DFT results

| Compound | Symmetry | Functional | Result |
|---|---|---|---|
| Sc3Ag9Zn2 | Immm, orthorhombic | r²SCAN | Drude plasma frequency 4.24 eV; RMS Fermi velocity 4.60 ×10⁵ m/s; interconnect figure of merit ρλ 14.0 ×10⁻¹⁶ Ω m²; smallest principal plasma frequency 3.83 eV; maximum Drude plasma frequency 4.80 eV; resistivity scaling figure of merit ρλ for the best axis 10.3 ×10⁻¹⁶ Ω m² |
| BaPd2InSn | P4/nmm | r²SCAN | calculated E_gap 0.00 eV |
| MgTiPtZn | F-43m, cubic | r²SCAN | bulk/shear modulus ratio 2.64; longitudinal sound velocity 4.75 km s⁻¹; sound velocity v_T (shear mode) 2.38 km s⁻¹; v_m 2.67 km s⁻¹; θ_Debye 319 K; minimum phonon thermal conductivity 0.85 W/(m K) |
| NiIr2Ga2Ge2 | P4/mmm, tetragonal | r²SCAN | net magnetic moment μ 0.00 μB/atom |
| Sr3In3Ga8 | Immm, orthorhombic | r²SCAN | ε_2^inter(3 eV) 16; ε_2^inter(5 eV) 4.0 |
| Zr6NiSn2 | P-62m, hexagonal | r²SCAN | rigidity modulus 57.9 GPa; modulus of elasticity 149 GPa; transverse contraction ratio 0.29; crystal density 7.23 g cm⁻³; bulk modulus −V(∂P/∂V) 116 GPa; universal elastic anisotropy (A_U) 0.67 |
| CaCo3P2 | C2/m | r²SCAN | per-atom electron population of the occupied Co(3d) states 8.0; normalized first moment of the occupied Co 3d projected density of states about E_F -2.16 eV; per-atom electron population of the occupied P(3p) states 4.0; normalized first moment of the occupied P 3p projected density of states about E_F -4.85 eV |
| C7H11O15S2Sc3 | P-1, triclinic | r2SCAN+rVV10 | volume per atom 10.2 A^3/atom |